DFT results

[HSE06] TaRuGe [P-6m2], (11-20) surface, 6.4 Å film: computed band-gap energy = 0.00 eV
[r2SCAN] Ti6Ru7Al16 [Fm-3m]: average Bader volume of Ti = 12.8 Å^3, average Bader volume of Ru = 33.4 Å^3, average Bader volume of Al = 8.1 Å^3
[r2SCAN+SOC] ScTi4Rh5 [P4/mmm], (101) surface, 11.7 Å film: E_vac − E_F = 3.73 eV
[r2SCAN] calcium ytterbium oxide CaYb2O4 [Pnma, #62]: effective density of states in the valence band at 300 K = 1e+20 cm⁻³, E(VB) − E(VB−1) in the spin channel of the valence-band maximum = 0.00 eV, energy distance to the opposite-spin VBM = 0.49 eV